Calculated properties

Compound  Symmetry  Method  Result
Hf4Al2CN  P-3m1  PET-OMat-S (machine-learned potential)  unit-cell volume (8 atoms) 130.2 Å³
K2Ca(CO3)2  R-3m  revPBE+D3  volume of the unit cell (hexagonal axes, 33 atoms) 464.6 Å³
Mg2PdO4  Cmmm  MACE-MPA-0 (machine-learned potential)  unit cell volume 159.6 Å³; number of atoms in the cell 14; volume per atom 11.40 Å³
CoNi5  Cmmm  GGA-PBEsol  volume of the unit cell (12 atoms) 124.5 Å³
GaAl3AsSb3  P3m1  r²SCAN  cell volume V 222.6 Å³; number of formula units Z 1
TaNi9Sb2  P4/mmm  r²SCAN  unit-cell volume 149.2 Å³; number of formula units Z 1
SrHfNiAs2  I-4m2  GGA-PBEsol  cell volume (10 atoms) 208.8 Å³
Cu3Au-type MnNi3  -  r²SCAN+rVV10  conventional cell volume (Z = 1) 44.31 Å³